Computed values

Crystal & Symmetry & Method & Result \\
\hline
Cr2O3 (chromia) & Fddd, #70 & r2SCAN+U & unit-cell volume 828.8 Å³; number of formula units Z 16 \\
MnFeF5 & Pmma & r2SCAN+U & unit-cell volume (Z = 2) 186.1 Å³ \\
LiPbSb & F-43m & B3PW91 & unit-cell volume (Z = 4) 381.2 Å³; volume per atom 31.77 Å³ \\
GaInS5Te & P1, #1 & WC & unit-cell volume 208.8 Å³; number of atoms in the cell 8; volume per atom 26.10 Å³ \\